Computed values

cubic Cu3TaS4(100) with a cubic NaCl(100) overlayer by r²SCAN+rVV10 -> shortest nearest-neighbour distance across the interface 2.40 Å
Fm-3m Mg2Ge(111) on Fd-3m Si(111) by r²SCAN+rVV10 -> shortest nearest-neighbour distance across the interface 2.59 Å
scheelite-type CaZnF4(001) with a bcc Li(100) overlayer by r²SCAN+rVV10 -> shortest nearest-neighbour distance across the interface 1.78 Å, interfacial dipole -0.29 eV
Pm-3n V3Sn(110) on P63mc CdSe(11-20) by r²SCAN+rVV10 -> shortest nearest-neighbour distance across the interface 2.43 Å, interfacial dipole -0.536 eV